According to r2SCAN+rVV10, tetragonal N$_{2}$S$_{4}$ [P4$_{2}$nm, no. 102] has a distance to the next valence band of 0.00 eV.

At the r2SCAN level, rhombohedral Li$_{2}$O$_{6}$PbTe [R3, no. 146] shows a distance to the next valence band of 0.02 eV.

At the r2SCAN level, triclinic BaGe$_{3}$O$_{9}$Sr$_{2}$ [P$\bar{1}$, no. 2] shows a distance to the next valence band of 0.17 eV.

At the r2SCAN level, tetragonal Na$_{4}$S$_{4}$Sn [P$\bar{4}$2$_{1}$c, no. 114] shows a distance to the next valence band of 0.00 eV.

At the r2SCAN+rVV10 level, triclinic C$_{12}$H$_{19}$BO$_{3}$ [P$\bar{1}$, no. 2] shows a distance to the next valence band of 0.05 eV.

At the r2SCAN level, orthorhombic B$_{5}$Be$_{2}$O$_{11}$Y [Pna2$_{1}$, no. 33] shows a distance to the next valence band of 0.00 eV.

At the r2SCAN level, rhombohedral BaBiO$_{3}$ [R3, no. 146] shows a distance to the next valence band of 0.93 eV.

At the r2SCAN+rVV10 level, triclinic C$_{8}$H$_{6}$O$_{4}$S$_{2}$W [P$\bar{1}$, no. 2] shows a distance to the next valence band of 0.37 eV.

At the r2SCAN+rVV10 level, monoclinic BaInLaS$_{4}$ [P2$_{1}$/m, no. 11] shows a distance to the next valence band of 0.16 eV.

According to r2SCAN, monoclinic F$_{15}$OSn$_{6}$Ta [Cc, no. 9] has a distance to the next valence band of 0.06 eV.

According to r2SCAN, orthorhombic GeRhTe [Pbca, no. 61] has a distance to the next valence band of 0.00 eV.

According to r2SCAN, monoclinic ZnSeO$_{4}$·H$_{2}$O [C2/c, no. 15] has a distance to the next valence band of 0.13 eV.

According to r2SCAN, monoclinic Re$_{3}$S$_{6}$Tl$_{2}$ [C2/c, no. 15] has a distance to the next valence band of 0.18 eV.

At the r2SCAN level, monoclinic Ba$_{2}$BiO$_{11}$PV$_{2}$ [P2$_{1}$/c, no. 14] shows a distance to the next valence band of 0.00 eV.

According to r2SCAN+rVV10, Rb2SrCdP2 [Pmc21] has a distance to the next valence band of 0.00 eV.

At the r2SCAN level, BaCu2HfS4 [I222] shows a distance to the next valence band of 1.19 eV.